{"compound": "tetragonal Y₂TaMnSi₂", "space_group": "P4̄m2", "method": "DFT-r2SCAN", "electrons per atom (filled shells, Si 3p)": 3.2, "band centre from the Fermi level (filled shells, Si 3p) [eV]": -2.72}
{"compound": "rhombohedral Tb₇CoI₁₂", "space_group": "R3̄", "method": "r2SCAN+rVV10", "electrons per atom (filled shells, Tb 5d)": 2.1, "electrons per atom (filled shells, Co 3d)": 7.7, "band centre from the valence band top (filled shells, Co 3d) [eV]": -1.73, "electrons per atom (filled shells, I 5p)": 5.3, "band centre from the valence band top (filled shells, I 5p) [eV]": -4.22}
{"compound": "hexagonal Nb₅Ge₃B", "space_group": "P6₃/mcm", "method": "DFT-r2SCAN", "electrons per atom (filled shells, Nb 4d)": 4.3, "band centre from the Fermi level (filled shells, Nb 4d) [eV]": -2.95, "electrons per atom (filled shells, Ge 4s)": 1.2, "band centre from the Fermi level (filled shells, Ge 4s) [eV]": -9.77, "electrons per atom (filled shells, Ge 4p)": 2.8, "band centre from the Fermi level (filled shells, Ge 4p) [eV]": -3.85}
{"compound": "triclinic C₄H₁₄Cl₂N₂S₂Te", "space_group": "P1̄", "method": "r2SCAN+rVV10", "electrons per atom (filled shells, C 2p)": 2.9, "band centre from the valence band top (filled shells, C 2p) [eV]": -5.77, "electrons per atom (filled shells, H 1s)": 0.6, "band centre from the valence band top (filled shells, H 1s) [eV]": -6.59, "electrons per atom (filled shells, N 2p)": 3.8, "band centre from the valence band top (filled shells, N 2p) [eV]": -8.25}
{"compound": "ZrS2", "space_group": "Fd-3m", "method": "DFT-r2SCAN", "electrons per atom (filled shells, Zr 4d)": 2.6, "electrons per atom (filled shells, S 3p)": 4.6, "band centre from the valence band top (filled shells, S 3p) [eV]": -2.14}
{"compound": "trigonal Ni₄Pd₂O₉", "space_group": "P3̄c1", "method": "r2SCAN+U", "electrons per atom (filled shells, Ni 3d)": 8.1, "band centre from the Fermi level (filled shells, Ni 3d) [eV]": -3.38, "electrons per atom (filled shells, Pd 4d)": 7.9, "band centre from the Fermi level (filled shells, Pd 4d) [eV]": -4.28, "electrons per atom (filled shells, O 2p)": 5.0, "band centre from the Fermi level (filled shells, O 2p) [eV]": -3.90}
{"compound": "triclinic C₁₆H₁₄F₆N₄O₆S₂Te₂", "space_group": "P1̄", "method": "r2SCAN+rVV10", "electrons per atom (filled shells, C 2p)": 2.6, "band centre from the valence band top (filled shells, C 2p) [eV]": -5.12, "electrons per atom (filled shells, H 1s)": 0.7, "band centre from the valence band top (filled shells, H 1s) [eV]": -5.37, "electrons per atom (filled shells, O 2p)": 4.8, "band centre from the valence band top (filled shells, O 2p) [eV]": -3.11}
{"compound": "CaRh2Si2", "space_group": "I4/mmm", "method": "DFT-r2SCAN", "electrons per atom (filled shells, Rh 4d)": 8.5, "band centre from the Fermi level (filled shells, Rh 4d) [eV]": -3.36, "electrons per atom (filled shells, Si 3p)": 3.0, "band centre from the Fermi level (filled shells, Si 3p) [eV]": -3.82}
{"compound": "Ni6Ge2As", "space_group": "P-62m", "method": "DFT-r2SCAN", "electrons per atom (filled shells, As 4s)": 1.6, "band centre from the Fermi level (filled shells, As 4s) [eV]": -13.41, "electrons per atom (filled shells, As 4p)": 3.8, "band centre from the Fermi level (filled shells, As 4p) [eV]": -6.00}
{"compound": "monoclinic Ca₄SiN₄", "space_group": "P2₁/c", "method": "DFT-r2SCAN", "electrons per atom (filled shells, Si 3p)": 1.1, "band centre from the valence band top (filled shells, Si 3p) [eV]": -3.15, "electrons per atom (filled shells, N 2p)": 4.7, "band centre from the valence band top (filled shells, N 2p) [eV]": -1.52}
{"compound": "tetragonal SrGa₃Ge", "space_group": "I4mm", "method": "DFT-r2SCAN", "electrons per atom (filled shells, Ge 4p)": 3.0, "band centre from the Fermi level (filled shells, Ge 4p) [eV]": -3.64}
{"compound": "Mg4Pt2GaSi", "space_group": "P-6m2", "method": "DFT-r2SCAN", "electrons per atom (filled shells, Si 3p)": 3.6, "band centre from the Fermi level (filled shells, Si 3p) [eV]": -3.78}
{"compound": "rhombohedral CuAgAu₄Zn₂", "space_group": "R3̄m", "method": "DFT-r2SCAN", "electrons per atom (filled shells, Zn 3d)": 10, "band centre from the Fermi level (filled shells, Zn 3d) [eV]": -7.73}
{"compound": "monoclinic KSb₂F₇", "space_group": "P2₁/c", "method": "r2SCAN+rVV10", "electrons per atom (filled shells, K 3p)": 6.0, "band centre from the valence band top (filled shells, K 3p) [eV]": -10.51, "electrons per atom (filled shells, Sb 5s)": 1.6, "band centre from the valence band top (filled shells, Sb 5s) [eV]": -5.12, "electrons per atom (filled shells, Sb 5p)": 1.2, "band centre from the valence band top (filled shells, Sb 5p) [eV]": -3.69}
{"compound": "tetragonal EuCr₂As₂", "space_group": "I4/mmm", "method": "DFT-r2SCAN", "electrons per atom (filled shells, Eu 5d)": 1.6, "electrons per atom (filled shells, Eu 4f)": 6.8, "band centre from the Fermi level (filled shells, Eu 4f) [eV]": -0.46, "electrons per atom (filled shells, Cr 3d)": 5.0, "band centre from the Fermi level (filled shells, Cr 3d) [eV]": -2.01, "electrons per atom (filled shells, As 4s)": 1.5}
{"compound": "monoclinic VPd₅Pt₄", "space_group": "C2/m", "method": "DFT-r2SCAN", "electrons per atom (filled shells, V 3d)": 3.7, "band centre from the Fermi level (filled shells, V 3d) [eV]": -2.28, "electrons per atom (filled shells, Pd 4d)": 9.3, "band centre from the Fermi level (filled shells, Pd 4d) [eV]": -2.69, "electrons per atom (filled shells, Pt 5d)": 8.9, "band centre from the Fermi level (filled shells, Pt 5d) [eV]": -3.50}
{"compound": "orthorhombic BaPd₃AsP", "space_group": "Cmcm", "method": "DFT-r2SCAN", "electrons per atom (filled shells, As 4p)": 3.9, "band centre from the Fermi level (filled shells, As 4p) [eV]": -3.42, "electrons per atom (filled shells, P 3p)": 3.7, "band centre from the Fermi level (filled shells, P 3p) [eV]": -4.74}
{"compound": "LaNiPdGe2", "space_group": "I-4m2", "method": "DFT-r2SCAN", "electrons per atom (filled shells, Pd 4d)": 9.2, "band centre from the Fermi level (filled shells, Pd 4d) [eV]": -3.65, "electrons per atom (filled shells, Ge 4s)": 1.4, "band centre from the Fermi level (filled shells, Ge 4s) [eV]": -8.96, "electrons per atom (filled shells, Ge 4p)": 2.9, "band centre from the Fermi level (filled shells, Ge 4p) [eV]": -3.13}
{"compound": "trigonal K₃Cd₂PdF₉", "space_group": "P3̄m1", "method": "DFT-r2SCAN", "electrons per atom (filled shells, K 3p)": 6.0, "band centre from the valence band top (filled shells, K 3p) [eV]": -12.57, "electrons per atom (filled shells, Cd 4d)": 9.9, "band centre from the valence band top (filled shells, Cd 4d) [eV]": -6.55, "electrons per atom (filled shells, Pd 4d)": 8.3, "band centre from the valence band top (filled shells, Pd 4d) [eV]": -1.78}
{"compound": "Bi3Sb2Te2", "space_group": "C2/m", "method": "r2SCAN+rVV10", "electrons per atom (filled shells, Bi 6s)": 1.9, "band centre from the Fermi level (filled shells, Bi 6s) [eV]": -11.38, "electrons per atom (filled shells, Bi 6p)": 2.8, "electrons per atom (filled shells, Sb 5s)": 1.7, "band centre from the Fermi level (filled shells, Sb 5s) [eV]": -9.54, "electrons per atom (filled shells, Sb 5p)": 3.3}
{"compound": "BaPdPtAu3", "space_group": "P-6m2", "method": "DFT-r2SCAN", "electrons per atom (filled shells, Ba 5p)": 6.0, "band centre from the Fermi level (filled shells, Ba 5p) [eV]": -13.20, "electrons per atom (filled shells, Pd 4d)": 9.5, "band centre from the Fermi level (filled shells, Pd 4d) [eV]": -2.07, "electrons per atom (filled shells, Pt 5d)": 9.3, "band centre from the Fermi level (filled shells, Pt 5d) [eV]": -2.21}
{"compound": "monoclinic Sc₄Ga₅Si₂", "space_group": "P2/m", "method": "DFT-r2SCAN", "electrons per atom (filled shells, Si 3p)": 3.0, "band centre from the Fermi level (filled shells, Si 3p) [eV]": -3.82}
{"compound": "SrCdInGa2", "space_group": "I-4m2", "method": "DFT-r2SCAN", "electrons per atom (filled shells, Cd 4d)": 9.9, "band centre from the Fermi level (filled shells, Cd 4d) [eV]": -9.38, "electrons per atom (filled shells, In 5s)": 1.1, "band centre from the Fermi level (filled shells, In 5s) [eV]": -6.10, "electrons per atom (filled shells, In 5p)": 2.4, "band centre from the Fermi level (filled shells, In 5p) [eV]": -3.44}
{"compound": "tetragonal Zr₃MnPd₁₂", "space_group": "P4/mmm", "method": "DFT-r2SCAN", "electrons per atom (filled shells, Zr 4d)": 2.8, "band centre from the Fermi level (filled shells, Zr 4d) [eV]": -3.21, "electrons per atom (filled shells, Mn 3d)": 5.4, "band centre from the Fermi level (filled shells, Mn 3d) [eV]": -3.00, "electrons per atom (filled shells, Pd 4d)": 9.3, "band centre from the Fermi level (filled shells, Pd 4d) [eV]": -3.08}
{"compound": "cubic YScIrZn", "space_group": "F4̄3m", "method": "DFT-r2SCAN", "electrons per atom (filled shells, Zn 3d)": 9.9, "band centre from the Fermi level (filled shells, Zn 3d) [eV]": -7.50}
{"compound": "orthorhombic Y₂P", "space_group": "Pnma", "method": "DFT-r2SCAN", "electrons per atom (filled shells, Y 4d)": 2.1, "band centre from the Fermi level (filled shells, Y 4d) [eV]": -1.76, "electrons per atom (filled shells, P 3p)": 3.9, "band centre from the Fermi level (filled shells, P 3p) [eV]": -3.24}
{"compound": "cubic In₄As₃P", "space_group": "P4̄3m", "method": "r2SCAN+rVV10", "electrons per atom (filled shells, In 5s)": 1.0, "band centre from the valence band top (filled shells, In 5s) [eV]": -5.92, "electrons per atom (filled shells, In 5p)": 1.7, "electrons per atom (filled shells, As 4s)": 1.5, "band centre from the valence band top (filled shells, As 4s) [eV]": -10.60, "electrons per atom (filled shells, As 4p)": 3.8}
{"compound": "orthorhombic Rh₂SnSi", "space_group": "Pmmn", "method": "DFT-r2SCAN", "electrons per atom (filled shells, Rh 4d)": 8.4, "band centre from the Fermi level (filled shells, Rh 4d) [eV]": -3.11, "electrons per atom (filled shells, Sn 5s)": 1.4, "band centre from the Fermi level (filled shells, Sn 5s) [eV]": -7.69, "electrons per atom (filled shells, Sn 5p)": 2.4, "band centre from the Fermi level (filled shells, Sn 5p) [eV]": -3.51}
{"compound": "Sc3Sb2O2", "space_group": "C2/m", "method": "DFT-r2SCAN", "electrons per atom (filled shells, Sc 3d)": 1.5, "band centre from the Fermi level (filled shells, Sc 3d) [eV]": -3.60, "electrons per atom (filled shells, Sb 5s)": 1.7, "band centre from the Fermi level (filled shells, Sb 5s) [eV]": -9.06, "electrons per atom (filled shells, Sb 5p)": 3.8, "band centre from the Fermi level (filled shells, Sb 5p) [eV]": -2.16}
{"compound": "Rh2NbIn", "space_group": "Fm-3m", "method": "DFT-r2SCAN", "electrons per atom (filled shells, Rh 4d)": 8.3, "band centre from the Fermi level (filled shells, Rh 4d) [eV]": -3.16, "electrons per atom (filled shells, Nb 4d)": 4.0, "band centre from the Fermi level (filled shells, Nb 4d) [eV]": -3.33, "electrons per atom (filled shells, In 5s)": 1.1, "band centre from the Fermi level (filled shells, In 5s) [eV]": -7.18}
{"compound": "triclinic C₃₅H₂₄Cu₂N₂O₁₄", "space_group": "P1̄", "method": "r2SCAN+rVV10", "electrons per atom (filled shells, N 2p)": 3.2, "band centre from the valence band top (filled shells, N 2p) [eV]": -5.00, "electrons per atom (filled shells, H 1s)": 0.7, "band centre from the valence band top (filled shells, H 1s) [eV]": -6.30, "electrons per atom (filled shells, Cu 3d)": 9.2, "band centre from the valence band top (filled shells, Cu 3d) [eV]": -2.47}
{"compound": "Bi2OSe2", "space_group": "Cmc21", "method": "r2SCAN+rVV10", "electrons per atom (filled shells, Bi 6s)": 1.9, "band centre from the valence band top (filled shells, Bi 6s) [eV]": -9.80, "electrons per atom (filled shells, Bi 6p)": 1.8, "band centre from the valence band top (filled shells, Bi 6p) [eV]": -3.54, "electrons per atom (filled shells, O 2p)": 4.9, "band centre from the valence band top (filled shells, O 2p) [eV]": -3.27}